DFT results

Al3NiRh2 (P4/mmm)
functional: hybrid DFT (HSE06)
density of states within about 0.2 eV of the Fermi energy: 0.255 states/eV per atom

FeGeMn (Pmmn), (001) biaxial strain, ε = +1.6%
functional: DFT (PBEsol)
density of states within about 0.2 eV of the Fermi energy: 0.595 states/eV per atom
spin polarization around the Fermi energy: -43.67 %
maximum atom-resolved spin moment: 2.775 μB
magneto-crystalline anisotropy energy per atom (positive values indicate an easy axis): -0.078 meV/atom
MAE per unit volume (positive for easy-axis anisotropy): -0.969 MJ/m³
orbital moment of the most magnetic element: 0.027 μB

CoPd4Zn (P4/mmm), pressurized to 3 GPa
functional: DFT (PBEsol)
density of states within about 0.2 eV of the Fermi energy: 0.760 states/eV per atom
spin polarization around the Fermi energy: -53.07 %
maximum atom-resolved spin moment: 2.018 μB
magneto-crystalline anisotropy energy per atom (positive values indicate an easy axis): -0.062 meV/atom
MAE per unit volume (positive for easy-axis anisotropy): -0.744 MJ/m³
orbital moment of the most magnetic element: 0.101 μB

DyGe2Mn2 (I4/mmm)
functional: DFT (PBEsol)
density of states within about 0.2 eV of the Fermi energy: 1.846 states/eV per atom
spin polarization around the Fermi energy: -76.03 %
maximum atom-resolved spin moment: 4.690 μB
observed: ordered moment = 10.2 μB (for Dy)

AgAlPdPt (I4/mmm)
functional: N12
density of states within about 0.2 eV of the Fermi energy: 0.280 states/eV per atom

C4HfNbSi2 (P3m1)
functional: PBEsol+SOC
density of states within about 0.2 eV of the Fermi energy: 0.375 states/eV per atom

LaEuPo2 (P4/mmm), +2.25% shear strain between [001] and [100]
functional: DFT (r2SCAN)
density of states within about 0.2 eV of the Fermi energy: 0.464 states/eV per atom
mean carrier speed at the Fermi energy: 5.924 10⁵ m/s
spin polarization around the Fermi energy: 8.91 %
maximum atom-resolved spin moment: 6.967 μB
E_strained − E_unstrained: 0.777 meV/atom
shear stress: 0.296 GPa

Ti2TaIr (P42/mmc)
functional: hybrid DFT (HSE06)
density of states within about 0.2 eV of the Fermi energy: 0.520 states/eV per atom

Cu2NiTa (Pmmn)
functional: DFT (r2SCAN)
density of states within about 0.2 eV of the Fermi energy: 0.516 states/eV per atom

rock-salt indium monoarsenide (Fm-3m)
functional: DFT (LDA)
density of states within about 0.2 eV of the Fermi energy: 0.584 states/eV per atom
mean carrier speed at the Fermi energy: 8.496 10⁵ m/s
Voigt–Reuss–Hill shear modulus: 31.45 GPa
Young's modulus (Voigt–Reuss–Hill average): 82.96 GPa
elastic tensor component C12: 33.46 GPa
elastic tensor component C44: 18.61 GPa
observed: InAs (F-43m): shear modulus = 28 GPa, Young's modulus = 76 GPa (polycrystal)

Cu2CrGeSe4 (I-42m)
functional: DFT (LDA)
density of states within about 0.2 eV of the Fermi energy: 0.387 states/eV per atom
spin polarization around the Fermi energy: 97.07 %
maximum atom-resolved spin moment: 3.907 μB

TcPt3O6 (Cmmm), +1.5% biaxial strain in the (010) plane
functional: hybrid DFT (HSE06)
density of states within about 0.2 eV of the Fermi energy: 0.161 states/eV per atom
E_strained − E_unstrained: 6.980 meV/atom
average in-plane stress (σxx + σyy)/2 (tensile > 0): 6.675 GPa

GaLa2Pd (P4/mmm)
functional: DFT (r2SCAN)
density of states within about 0.2 eV of the Fermi energy: 0.573 states/eV per atom
mean carrier speed at the Fermi energy: 4.077 10⁵ m/s
Drude plasma energy ħω_p averaged over directions: 3.506 eV
ħω_p,ab: 3.659 eV
unscreened plasma frequency along c: 3.178 eV
(ρλ)_avg over directions: 21.37 10⁻¹⁶ Ω m²

Al2Mn (P4/mmm)
functional: DFT (PBEsol)
density of states within about 0.2 eV of the Fermi energy: 0.548 states/eV per atom
mean carrier speed at the Fermi energy: 3.811 10⁵ m/s
spin polarization around the Fermi energy: -5.37 %
Voigt–Reuss–Hill shear modulus: 77.78 GPa
Young's modulus (Voigt–Reuss–Hill average): 188.6 GPa
elastic tensor component C11: 244.5 GPa

WCo (P4/mmm)
functional: vdW-DF2
density of states within about 0.2 eV of the Fermi energy: 0.605 states/eV per atom
mean carrier speed at the Fermi energy: 5.332 10⁵ m/s

GdCu2In (Fm-3m), (110) surface, 4.6 Å film
functional: DFT (PBEsol)
density of states within about 0.2 eV of the Fermi energy: 1.118 states/eV per atom
spin polarization around the Fermi energy: -36.73 %
maximum atom-resolved spin moment: 6.932 μB